Hf6SnSb (Pm-3) was studied in r2SCAN meta-GGA, where its bulk modulus equals 117 GPa.